BaSrBiSbO6 (space group R3), p-type conduction; r²SCAN+SOC; largest ratio of power factor to scattering time at room temperature 26 ×10¹⁰ W/(m K² s); largest ratio of power factor to scattering time at 600 K 46 ×10¹⁰ W/(m K² s); largest ratio of power factor to scattering time at 900 K 57 ×10¹⁰ W/(m K² s)
ScPdIn2 (space group I4/mmm); r2SCAN meta-GGA; stiffness coefficient c11 120 GPa; stiffness coefficient c12 51.6 GPa; stiffness coefficient c13 77.1 GPa; stiffness coefficient c33 107 GPa; stiffness coefficient c44 41.3 GPa; stiffness coefficient c66 25.3 GPa
intermetallic La2Th (space group Immm); r²SCAN+rVV10; magnetic moment per atom 0.0 μB/atom
Bi3AsTe3 (space group P21/m); HSE06+SOC; undoped Seebeck coefficient α at room temperature (scattering rate ∝ DOS) -60 μV K⁻¹; undoped Seebeck coefficient α at 600 K (scattering rate ∝ DOS) -86 μV K⁻¹; undoped Seebeck coefficient α at 900 K (scattering rate ∝ DOS) -100 μV K⁻¹
La6CN3F2 (space group C2/m); r2SCAN meta-GGA; E_f -1.9 eV per atom
bismuth magnesium tin oxide Bi2MgSnO6 (space group R3), electron transport; r²SCAN+SOC; thermopower at 600 K for a doping level of 1e+18 cm⁻³ -669 μV K⁻¹; thermopower at 600 K for a doping level of 1e+19 cm⁻³ -471 μV K⁻¹; thermopower at 600 K for a doping level of 1e+20 cm⁻³ -276 μV K⁻¹; thermopower at 600 K for a doping level of 1e+21 cm⁻³ -103 μV K⁻¹
europium indium oxide Eu3In2O7 (space group Cmc21); r2SCAN meta-GGA; dNN(In–O) 2.14 angstrom; dNN(Eu–O) 2.30 angstrom
Y4RuAl (space group C2/c); r2SCAN meta-GGA; dNN(Y–Ru) 2.84 angstrom; dNN(Y–Al) 3.14 angstrom
intermetallic La6RhIr2Pt (space group R3); r2SCAN meta-GGA; calculated band gap including spin-orbit coupling 0.00 eV
Mg2MnHgTe4 (space group P3m1), on the lattice of Mg2CdHgTe4; HSE06 hybrid DFT; calculated energy band gap 1.3 eV
barium titanium vanadium oxide Ba3Ti2VO8 (space group P-3m1); r²SCAN+U; energy above the convex hull 26 meV atom⁻¹; density 5.24 g/cm³
barium strontium magnesium sulfide BaSrMgS3 (space group Pnma); r²SCAN+rVV10; calculated Eg (direct) 2.71 eV
B2 ruthenium monosilicide; r2SCAN meta-GGA; average on-site harmonic force constant for ruthenium 264 N/m; average on-site harmonic force constant for silicon 156 N/m
rutile-type calcium bromide (space group P42/mnm); r²SCAN+rVV10 (remark: has imaginary modes); largest imaginary phonon frequency -21 cm-1; upper limit of the phonon spectrum 263 cm-1; maximum longitudinal phonon frequency at the Gamma point 263 cm-1
IST (space group P-3m1); r²SCAN+rVV10; CIELAB lightness 80; CIELAB a* (+ red, − green) -6; yellowness (b*) -3; C*ab 6
uranium nickel antimonide UNiSb2 (space group P4/nmm), (101) facet, 7.7 Å thick; PBEsol+SOC; work function Φ 4.5 eV
hafnium platinum selenide Hf3PtSe8 (space group C2/m), ultrathin sheet, number of layers: 1; N12 (remark: doubtful: it includes the strain energy of another functional's geometry); E_f -1.0 eV per atom
cobalt germanide Co7Ge (space group Pmm2); r2SCAN meta-GGA; volume per atom 11 Å^3/atom
ordered MnS0.8Se0.2 (space group Cm); HSE06 hybrid DFT (remark: not the ground state); calculated energy band gap 1.9 eV
DyAg2In (space group Fm-3m); r2SCAN meta-GGA; bulk modulus K 88 GPa
BaRh4S8 (space group C2/m); r²SCAN+SOC; r²SCAN energy gap with spin-orbit interaction 0.99 eV
PdCuAsO (space group P4/nmm), at 300 K; r2SCAN meta-GGA; median group speed of heat-carrying modes in the direction of poorest heat conduction 1.1 km/s; median lifetime of heat-carrying phonons along the direction of lowest thermal conductivity 27 ps
gallium aluminum nitride Ga2AlN3 (space group Imm2); r2SCAN meta-GGA (remark: signs depend on the cell's orientation); piezoelectric charge constant (d15) 2.3 pC/N; piezoelectric charge constant (d24) -2.4 pC/N; piezoelectric charge constant (d31) 1.3 pC/N; piezoelectric charge constant (d32) -1.2 pC/N; piezoelectric charge constant (d33) -0.1 pC/N
β-VTeO4; r²SCANh (remark: the magnetic order is undecided); magnetic moment per atom 0.2 μB/atom
manganese ruthenium sulfide Mn3RuS6 (space group R-3); r2SCAN meta-GGA; dNN(Mn–S) 2.39 angstrom; dNN(Ru–S) 2.39 angstrom
Sb2AsP (space group Pm); r²SCAN+rVV10; DOS at the Fermi level (SOC included) 0.09 per eV per atom
yttrium(III) iodide (space group R-3), ultrathin sheet, number of layers: 1; rev-vdW-DF2; energy of cleavage 0.2 J/m2
aluminum carbide AlC (space group P42/mnm); r²SCAN+rVV10; magnetic moment per atom 0.0 μB/atom
lead(II) sulfide (space group P63/mmc); DFT (PBEsol); VRH shear modulus G 26.43 GPa; Hill-averaged Young's modulus 68.83 GPa; elastic tensor component C11 75.46 GPa; elastic tensor component C12 40.62 GPa; elastic tensor component C13 47.08 GPa; elastic tensor component C33 114.2 GPa [measured: PbS (cubic, Fm-3m): shear modulus = 33 GPa (293 K, polycrystal average from single-crystal data); PbS (rock salt, Fm-3m): Young's modulus = 70.2 GPa (ultrasonic sound velocity)]
calcium iron oxide CaFe7O12 (space group Im-3); DFT (PBEsol) (remark: not the ground state; doubtful); R(589 nm) 37.70 %; k at 589 nm 1.963; k at 193 nm 1.478
barium tetratitanate (space group Pmmn), Ba_i defect; r²SCAN with HSE06 band edges (remark: further charges may be stable); zero-phonon line (ZPL) for hole capture at q = +1 3.90 eV; lattice relaxation energy for hole capture by the +1 charge state 0.71 eV; mean phonon energy of the q → q + 1 hole-capture transition with q = +1 89 meV; lower bound on the Huang–Rhys factor S for hole capture in charge state +1 8.0; classical hole capture barrier (q = +1) 3.62 eV; luminescence band maximum for radiative capture of a hole by the defect with charge +1 3.20 eV
L12 LaTl3 (space group Pm-3m); r2SCAN meta-GGA; stiffness coefficient c11 73.6 GPa; stiffness coefficient c12 38.8 GPa; stiffness coefficient c44 24.9 GPa